With HSE06 with spin–orbit coupling, we obtain for electrons in the conduction band of hexagonal tungsten disilicide (space group P6_222) a maximum S²σ/τ at 300 K for abs(S) ≥ 100 μV/K of 19 ×10¹⁰ W/(m K² s).
With HSE06 with spin–orbit coupling, we obtain for electrons in the conduction band of ferroelectric orthorhombic hafnium oxide a maximum S²σ/τ at 300 K of 18 ×10¹⁰ W/(m K² s), a maximum S²σ/τ at 600 K of 42 ×10¹⁰ W/(m K² s) and a maximum S²σ/τ at 900 K of 57 ×10¹⁰ W/(m K² s).
With HSE06 with spin–orbit coupling, we obtain for electrons in the conduction band of BiAlO3 (space group Pcca) a maximum S²σ/τ at 600 K of 7.0 ×10¹⁰ W/(m K² s) and a maximum S²σ/τ at 900 K of 12 ×10¹⁰ W/(m K² s).
With HSE06 with spin–orbit coupling, we obtain for positive charge carriers (holes) in AsS2 (space group C2) a maximum S²σ/τ at 300 K of 12 ×10¹⁰ W/(m K² s), a maximum S²σ/τ at 600 K of 35 ×10¹⁰ W/(m K² s) and a maximum S²σ/τ at 900 K of 54 ×10¹⁰ W/(m K² s).
Calculations on electrons in the conduction band of SrAu2F12 (strontium hexafluoroaurate) (space group P-4m2) with HSE06 with spin–orbit coupling yield a maximum S²σ/τ at 300 K of 10 ×10¹⁰ W/(m K² s), a maximum S²σ/τ at 600 K of 20 ×10¹⁰ W/(m K² s) and a maximum S²σ/τ at 900 K of 22 ×10¹⁰ W/(m K² s).
With HSE06 with spin–orbit coupling, we obtain for electrons in the conduction band of SrSnSeS (space group Pmm2) a maximum S²σ/τ at 300 K of 2.3 ×10¹⁰ W/(m K² s), a maximum S²σ/τ at 600 K of 9.7 ×10¹⁰ W/(m K² s) and a maximum S²σ/τ at 900 K of 25 ×10¹⁰ W/(m K² s).
Calculations on positive charge carriers (holes) in Ga2Te3 (gallium(III) telluride) (space group Cc) with HSE06 with spin–orbit coupling yield a maximum S²σ/τ at 300 K for abs(S) ≥ 100 μV/K of 3.4 ×10¹⁰ W/(m K² s) and a maximum S²σ/τ at 600 K for abs(S) ≥ 100 μV/K of 13 ×10¹⁰ W/(m K² s).
With r2SCAN with spin–orbit coupling, we obtain for positive charge carriers (holes) in Cu2CdSiTe2S2 (space group Fmm2) (remark: The undoped crystal's own electrons and holes change the coefficient by 10 μV/K or more up to 10¹⁸ per cm³ at 600 K and up to 10¹⁹ at 900 K, and the second set's often at heavier doping and lower temperature too. Those values, of which some even have their sign reversed, hang on the gap, and on giving electrons and holes the same relaxation time. r2SCAN usually makes a gap too narrow. HSE06 gives these bands a gap of 1.14 eV) a maximum S²σ/τ at 300 K of 20 ×10¹⁰ W/(m K² s), a maximum S²σ/τ at 600 K of 43 ×10¹⁰ W/(m K² s) and a maximum S²σ/τ at 900 K of 58 ×10¹⁰ W/(m K² s).
Calculations on electrons in the conduction band of CdIn2GeN4 (space group I-42m) with r2SCAN with spin–orbit coupling (remark: The undoped crystal's own electrons and holes change the coefficient by 10 μV/K or more up to 10¹⁸ per cm³ at 600 K and up to 10¹⁸ at 900 K, and the second set's often at heavier doping and lower temperature too. Those values hang on the gap, and on giving electrons and holes the same relaxation time. r2SCAN usually makes a gap too narrow. HSE06 gives these bands a gap of 1.16 eV) yield a maximum S²σ/τ at 300 K of 0.99 ×10¹⁰ W/(m K² s), a maximum S²σ/τ at 600 K of 2.8 ×10¹⁰ W/(m K² s) and a maximum S²σ/τ at 900 K of 5.2 ×10¹⁰ W/(m K² s).
Calculations on positive charge carriers (holes) in K2PdCl4 (potassium tetrachloropalladate(II)) (space group P4/mmm) with r2SCAN with spin–orbit coupling yield a maximum S²σ/τ at 300 K of 13 ×10¹⁰ W/(m K² s), a maximum S²σ/τ at 600 K of 17 ×10¹⁰ W/(m K² s) and a maximum S²σ/τ at 900 K of 16 ×10¹⁰ W/(m K² s).
With r2SCAN with spin–orbit coupling, we obtain for positive charge carriers (holes) in orthorhombic silicon diarsenide (space group Pbam) (remark: The undoped crystal's own electrons and holes change the coefficient by 10 μV/K or more up to 10¹⁸ per cm³ at 900 K, and the second set's often at heavier doping and lower temperature too. Those values hang on the gap, and on giving electrons and holes the same relaxation time. r2SCAN usually makes a gap too narrow. HSE06 gives these bands a gap of 1.50 eV) a maximum S²σ/τ at 300 K for abs(S) ≥ 100 μV/K of 4.3 ×10¹⁰ W/(m K² s).
With r2SCAN with spin–orbit coupling, we obtain for holes in Ag4(SO4)Te (space group P213) (remark: The undoped crystal's own electrons and holes change the coefficient by 10 μV/K or more up to 10¹⁸ per cm³ at 900 K, and the second set's often at heavier doping and lower temperature too. Those values hang on the gap, and on giving electrons and holes the same relaxation time. r2SCAN usually makes a gap too narrow. HSE06 gives these bands a gap of 1.73 eV; The holes are so heavy that they may hop rather than move in bands, which the calculation assumes) a maximum S²σ/τ at 600 K of 9.0 ×10¹⁰ W/(m K² s) and a maximum S²σ/τ at 900 K of 9.9 ×10¹⁰ W/(m K² s).
With r2SCAN with spin–orbit coupling, we obtain for electrons in the conduction band of CaAuP (space group P6_3/mmc) (remark: The undoped crystal's own electrons and holes change the coefficient by 10 μV/K or more up to 10²⁰ per cm³ at 300 K, up to 10²¹ at 600 K and up to 10²¹ at 900 K, and the second set's often at heavier doping and lower temperature too. Those values hang on the overlap, and on giving electrons and holes the same relaxation time. r2SCAN can close a real gap) a maximum S²σ/τ at 300 K of 24 ×10¹⁰ W/(m K² s), a maximum S²σ/τ at 600 K of 56 ×10¹⁰ W/(m K² s) and a maximum S²σ/τ at 900 K of 75 ×10¹⁰ W/(m K² s).
With HSE06 with spin–orbit coupling, we obtain for positive charge carriers (holes) in BaCa(BO3)F (BCBF) (space group Cm) a maximum S²σ/τ at 300 K of 6.6 ×10¹⁰ W/(m K² s), a maximum S²σ/τ at 600 K of 6.2 ×10¹⁰ W/(m K² s) and a maximum S²σ/τ at 900 K of 4.9 ×10¹⁰ W/(m K² s).
Calculations on positive charge carriers (holes) in ZnInAlSe4 (space group I-4) with r2SCAN with spin–orbit coupling yield a maximum S²σ/τ at 300 K for abs(S) ≥ 100 μV/K of 11 ×10¹⁰ W/(m K² s).
Calculations on positive charge carriers (holes) in Ba2InAlO5 (space group P6_3/mmc) with HSE06 with spin–orbit coupling yield a maximum S²σ/τ at 300 K of 17 ×10¹⁰ W/(m K² s), a maximum S²σ/τ at 600 K of 30 ×10¹⁰ W/(m K² s) and a maximum S²σ/τ at 900 K of 35 ×10¹⁰ W/(m K² s).